Simulation summary

intermetallic NbCo (space group Pmma, No. 51) / HISS / unit cell volume: 55.05 Å³ / number of atoms in the cell: 4 / volume per atom: 13.76 Å³
molybdenum indium sulfide (Mo2In9S4) (space group P-3m1, No. 164) / r2SCAN+rVV10 / unit cell volume: 340.2 Å³ / number of formula units Z: 1
magnesium manganese silicide (MgMn6Si6) (space group P6/mmm, No. 191) / r²SCAN / unit cell volume (Z = 1): 169.8 Å³ / volume per atom: 13.06 Å³
Sc3Ge2 (space group I4/mcm) / r²SCAN / unit cell volume (80 atoms): 1585 Å³ / volume per atom: 19.81 Å³
wolframite InTaO4 / PBEsol / unit cell volume: 144.8 Å³ / number of formula units Z: 2
KYb2NiO5 (space group P21) / r2SCAN+U / unit cell volume (18 atoms): 224.8 Å³
ordered PbS0.75Te0.25 (space group R3m, No. 160) / HISS+SOC (remark: doubtful: it relaxed to a cell whose proportions differ from the given one's by over 8%) / unit cell volume (hexagonal axes, 24 atoms): 752.1 Å³ / volume per atom: 31.34 Å³
tungsten rhenium sulfide (WReS4) (space group P-6m2, No. 187) / LDA / unit cell volume (6 atoms): 100.4 Å³ / volume per atom: 16.73 Å³
Al2PAs (space group Ima2, No. 46) / PBEsol / unit cell volume: 692.9 Å³ / number of formula units Z: 8 / volume per atom: 21.65 Å³
WMoS2Se2 (space group P3m1, No. 156) / PBE+D3(BJ) / unit cell volume: 111.2 Å³ / number of formula units Z: 1 / volume per atom: 18.53 Å³
rocksalt NaCl (space group Fm-3m, No. 225) / PBE+D3(BJ) / unit cell volume (8 atoms): 175.2 Å³
Sn2Pb4Se3Te3 (space group Cm, No. 8) / MACE-MPA-0 (machine-learned potential) / unit cell volume: 774.6 Å³ / number of formula units Z: 2
Ta3Nb4B2C6 (space group R-3m, No. 166) / r²SCAN / unit cell volume (hexagonal axes, 45 atoms): 484.6 Å³
SbSCl (space group C2/m, No. 12) / rVV10 / unit cell volume: 311.8 Å³ / number of formula units Z: 4
Hg6Sb4O5Br8 (space group C2/c, No. 15) / r²SCAN / unit cell volume: 2812 Å³ / number of atoms in the cell: 92
cobalt nickel boride (CoNiB2) (space group Amm2, No. 38) / SevenNet-l3i5 (machine-learned potential) / unit cell volume (8 atoms): 63.39 Å³
yttrium lutetium silicide (Y3LuSi4) (space group Cm, No. 8) / mBEEF / unit cell volume: 677.3 Å³ / number of atoms in the cell: 32 / volume per atom: 21.17 Å³
manganese oxide (MnO2) (space group P4_2nm, No. 102) / SevenNet-l3i5 (machine-learned potential) / unit cell volume: 58.37 Å³ / number of atoms in the cell: 6
Ag2In2SeS3 (space group C2, No. 5) / PET-MAD-S 1.6 (machine-learned potential) / unit cell volume: 405.5 Å³ / number of formula units Z: 2
SnSi5 (space group C2/m) / PET-OMat-S (machine-learned potential) / unit cell volume (24 atoms): 542.7 Å³
In2Sb2B3N3Te6 (space group P3, No. 143) / rev-vdW-DF2 / unit cell volume (16 atoms): 390.1 Å³
YIn(PO4)2 (space group I-4m2, No. 119) / r²SCAN / unit cell volume: 276.5 Å³ / number of atoms in the cell: 24
normal spinel MgIn2O4 / PBE / unit cell volume: 758.1 Å³ / number of atoms in the cell: 56
NaCl-type LaS / r²SCAN / unit cell volume (Z = 4): 203.6 Å³
rocksalt HgTe / PBEsol / unit cell volume (Z = 4): 216.9 Å³
bismuth sulfide (Bi2S3) (space group R-3c, No. 167) / r2SCAN+rVV10 / unit cell volume (hexagonal axes, Z = 6): 821.1 Å³
Ag2CuClBr2 (space group P3m1) / PET-OMAD-S (machine-learned potential) / unit cell volume (6 atoms): 121.9 Å³
4H-SnS2 / PET-OMAD-S+D3(BJ) (machine-learned potential) / unit cell volume (6 atoms): 126.6 Å³
copper indium gallium sulfide (Cu2InGaS4) (space group I-4, No. 82) / WC / unit cell volume: 318.3 Å³ / number of formula units Z: 2
ordered InP0.5Sb0.5 (space group P-4m2, No. 115) / MACE-MPA-0+D3(BJ) (machine-learned potential) / unit cell volume (4 atoms): 120.4 Å³
Cu3GeTe (space group Pmmm, No. 47) / PBE / unit cell volume (Z = 1): 98.29 Å³ / volume per atom: 19.66 Å³
Ta3NbSe16I2 (space group F222, No. 22) / PET-OMat-S (machine-learned potential) / unit cell volume: 2510 Å³ / number of formula units Z: 4 / volume per atom: 28.53 Å³